gamma-AlTi (space group P4/mmm)
functional: DFT-r2SCAN
work of adhesion to Cu(001) by r2SCAN: 3.50 J/m²
wetting ratio with Cu(001) by r2SCAN: 1.001